Crystal & Space group & Theory & Result \\
\hline
B6N5Sb & Amm2 & GFN1-xTB (tight binding) & unit-cell volume (24 atoms) 249.3 Å³; volume per atom 10.39 Å³ \\
Ag₃Pd₂Sn & C2 & PBEsol & cell volume V (12 atoms) 198.7 Å³ \\
Br₂CdCl₂Rb₂ & I4/mmm & PET-OMAD-S+D3(BJ) (machine-learned potential) & volume of the unit cell 433.1 Å³; number of atoms in the cell 14; volume per atom 30.93 Å³ \\
AlFeSi & I4mm & r²SCAN & unit cell volume (6 atoms) 72.48 Å³ \\